Within rSCAN, B2PN (P-4m2) is found to have a conventional cell volume (4 atoms) of 34.64 Å³.
Lu4In4AlGaN10 (Pm) was studied in PBEsol, where its conventional cell volume equals 241.2 Å³, its number of formula units Z equals 1 and its volume per atom equals 12.06 Å³.
CaFePuO6 (P-31c) was studied in r²SCAN+U, where its conventional cell volume equals 242.5 Å³, its number of atoms in the cell equals 18 and its volume per atom equals 13.47 Å³.
VRuSi (P-62m) was studied in PBE, where its conventional cell volume equals 123.0 Å³, its number of atoms in the cell equals 9 and its volume per atom equals 13.67 Å³.
Cu2Ni3Sn2 (C2/m) was studied in r2SCAN, where its conventional cell volume (Z = 2) equals 219.6 Å³.
Ga4SbP3 (P-43m) was studied in GFN1-xTB (tight binding), where its conventional cell volume equals 191.4 Å³ and its number of formula units Z equals 1.
Within r2SCAN, SiGeO4 (I41md) is found to have a conventional cell volume (24 atoms) of 205.5 Å³.
Within r2SCAN, HfTi3CrN4 (Cm) is found to have a conventional cell volume (Z = 2) of 194.1 Å³.